Computed values

Crystal & Symmetry & Functional & Remark & Magnetic moment per formula unit [μB] \\
\hline
hexagonal CrTiGeC & P6$_3$mc & r²SCAN & - & 0.00 \\
tetragonal AlNi$_2$Pd & P4/mmm & r²SCAN+rVV10 & another spin order may be lower & 0.85 \\
ZnCdCu2F8 & I422 & GGA-PBE & another spin order may be lower & 2.00 \\
half-Heusler ScNiSb & F-43m & r²SCAN & - & 0.00 \\